First-principles data

## Li2ZnGeTe4 (I-4)
HSE06+D3 results
unit cell volume (Z = 2): 445.0 Å³

## ordered Hf0.25Zr0.75NiSn (P-43m)
PBEsol results
volume of the unit cell: 222.7 Å³
number of atoms in the cell: 12

## Ru2AlSi (Fm-3m)
TM results
cell volume (16 atoms): 202.0 Å³

## Hf3SnO8 (I-42m)
PBEsol results
volume of the unit cell: 264.0 Å³
number of formula units Z: 2

## Al2SeSBr2 (Cm)
r²SCAN+rVV10 results
volume of the conventional unit cell (Z = 2): 324.6 Å³

## LaPd2As2 (I4/mmm)
SevenNet-0 (machine-learned potential) results
unit-cell volume (Z = 2): 199.7 Å³
volume per atom: 19.96 Å³

## ordered Si0.5Ge0.5 (Pmma)
LDA results
unit cell volume: 82.43 Å³
number of atoms in the cell: 4
volume per atom: 20.61 Å³

## LaCo2BGe (I4mm)
r²SCAN+rVV10 results
volume of the conventional unit cell: 150.9 Å³
number of atoms in the cell: 10
volume per atom: 15.09 Å³

## HfO2 (P42/nmc)
optB88-vdW results
unit cell volume (6 atoms): 66.35 Å³

## Lu2BiO4I (P4mm)
optB86b-vdW results
cell volume (8 atoms): 140.5 Å³

## Cd6S2Se3Te (P31m)
PBEsol results
unit-cell volume (12 atoms): 333.7 Å³

## SrCoO3 (C2/c)
r²SCAN+U results
volume of the conventional unit cell (Z = 4): 241.8 Å³

## NaBaBP2 (Fmmm)
r2SCAN results
unit cell volume: 1046 Å³
number of atoms in the cell: 40
volume per atom: 26.15 Å³

## Y2Mg2Nb3B12 (R3m)
r2SCAN results
unit-cell volume (hexagonal axes, 57 atoms): 612.2 Å³
volume per atom: 10.74 Å³

## Na3InCr2Se6 (C2/m)
r2SCAN results
unit cell volume: 524.9 Å³
number of atoms in the cell: 24
volume per atom: 21.87 Å³

## AuCo5Sn6 (P-3m1)
PBEsol results
volume of the unit cell (12 atoms): 208.7 Å³

## Sr2NiMoSe6 (Fm-3m)
PBEsol results
unit cell volume (Z = 4): 925.2 Å³

## ordered CuIn0.0625Ga0.9375TeS (P1)
r²SCANh results
unit cell volume: 1456 Å³
number of atoms in the cell: 64

## hydrophilite (calcium dichloride)
LDA results
unit cell volume: 154.1 Å³
number of atoms in the cell: 6

## ZnHfN2 (P3m1)
LDA results
unit cell volume: 46.34 Å³
number of formula units Z: 1

## α-quartz silicon(IV) oxide
non-SCC DFTB (tight binding) results
volume of the unit cell (9 atoms): 110.6 Å³

## Sc4Rh2Ga (R-3m)
PET-MAD-S 1.6 (machine-learned potential) results
cell volume V (hexagonal axes, 21 atoms): 400.8 Å³

## Zr2CO (P4/mmm)
SevenNet-0 (machine-learned potential) results
conventional cell volume: 50.57 Å³
number of formula units Z: 1

## SrBeAsH (P4/nmm)
r2SCAN results
unit cell volume: 136.2 Å³
number of atoms in the cell: 8

## BaCu2Sb2 (P4/nmm)
r2SCAN results
conventional cell volume (Z = 2): 236.2 Å³
volume per atom: 23.62 Å³

## Cs2CeCl6 (dicesium cerium hexachloride) (Fm-3m)
r²SCAN+U results
cell volume V: 1228 Å³
number of atoms in the cell: 36

## Ge7Si (Cm)
LDA results
unit cell volume: 351.2 Å³
number of formula units Z: 2
volume per atom: 21.95 Å³

## La2MgAg (P4/mmm)
r2SCAN results
cell volume V: 118.1 Å³
number of atoms in the cell: 4

## RuPtRh4Co2Al8 (P2/m)
r2SCAN results
unit cell volume: 206.1 Å³
number of atoms in the cell: 16

## Li3Cu3PAs (P3m1)
MACE-MPA-0 (machine-learned potential) results
volume of the unit cell: 112.4 Å³
number of formula units Z: 1
volume per atom: 14.05 Å³

## HfWN2 (Cm)
PBEsol results
unit cell volume (24 atoms): 258.1 Å³
volume per atom: 10.75 Å³

## Ti4WIr3 (I4/mmm)
r2SCAN results
conventional cell volume (Z = 2): 239.8 Å³